First-principles data

Formula  Symmetry  Theory  Conventional cell volume (6 atoms) [Å³]
MoTi3Ge2  P2/m, no. 10  N12  90.23